Sn2CdMg2S5 (R3m, rhombohedral) / DFT (PBEsol) / volume of the unit cell (hexagonal axes) 613.8 Å³ / number of atoms in the cell 30
Ga4InYN6 (Cm, monoclinic) / DFT (PBE) / volume of the unit cell (24 atoms) 319.8 Å³
Sr2PdPtH8 (C2/m) / DFT (PBEsol) / unit cell volume 283.9 Å³ / number of formula units Z 2
HgCdSBr (Cmmm) / SCAN / conventional cell volume 875.2 Å³ / number of atoms in the cell 32